Computed values

Within r2SCAN+rVV10, FrKAuSb [P21/m] is found to have a unit cell volume (Z = 2) of 300.1 Å³ and a volume per atom of 37.51 Å³.

Within DFT-HSE06, Ta3Al5 [Fmm2] is found to have a unit cell volume (Z = 4) of 534.1 Å³.

Within MACE-MPA-0 (machine-learned potential), Li2Mg2CO [R3m] is found to have a unit cell volume (hexagonal axes) of 206.1 Å³ and a number of atoms in the cell of 18.

Within r2SCAN+D3(BJ), CuAs2Se [P3m1] is found to have a unit cell volume of 83.22 Å³ and a number of atoms in the cell of 4.

half-Heusler ScPtSb [F-43m] was studied in DFT-r2SCAN, where its unit cell volume (Z = 4) equals 256.7 Å³.

Within DFT-r2SCAN, MgCd4SeTe4 [R3m] is found to have a unit cell volume (hexagonal axes, 30 atoms) of 1009 Å³ and a volume per atom of 33.62 Å³.

Within DFT-r2SCAN, Pr2GeS [P4/mmm] is found to have a unit cell volume (Z = 1) of 107.1 Å³.

Sc6IrSe2 [P-62m] was studied in DFT-r2SCAN, where its unit cell volume (9 atoms) equals 181.6 Å³ and its volume per atom equals 20.17 Å³.

Within DFT-PBEsol, Al3In2As3Sb2 [Cm] is found to have a unit cell volume of 548.7 Å³ and a number of formula units Z of 2.

Within vdW-DF3-opt2, HgPb2I4 [C2/m] is found to have a unit cell volume of 654.5 Å³ and a number of atoms in the cell of 14.

TaPtGe [P4/nmm] was studied in r2SCAN+rVV10, where its unit cell volume equals 101.2 Å³ and its number of formula units Z equals 2.

Within DFT-r2SCAN, VW [Cmmm] is found to have a unit cell volume (Z = 2) of 58.36 Å³ and a volume per atom of 14.59 Å³.

PbHg2MgTe4 [I-4] was studied in DFT-HSE06, where its unit cell volume (Z = 2) equals 607.0 Å³.

MoTeSe [P321] was studied in rev-vdW-DF2, where its unit cell volume equals 1867 Å³ and its number of formula units Z equals 26.

Sr2PtO4 [Cmmm] was studied in DFT-r2SCAN, where its unit cell volume equals 237.0 Å³, its number of atoms in the cell equals 14 and its volume per atom equals 16.93 Å³.

Within r2SCAN+rVV10, K2SbTe3 [P4/nmm] is found to have a unit cell volume (Z = 2) of 445.2 Å³.